DFT results

Task: estimate the DFT (r2SCAN) result for Rh<sub>2</sub>SrSb<sub>2</sub> (space group #12).
Answer: interband contribution to ε<sub>2</sub> at 3 eV 8.1 and interband contribution to ε<sub>2</sub> at 5 eV 6.7

Task: estimate the DFT (r2SCAN) result for Ga<sub>2</sub>MgSr<sub>4</sub> (space group #166).
Answer: interband contribution to ε<sub>2</sub> at 3 eV 6.1 and interband contribution to ε<sub>2</sub> at 5 eV 3.1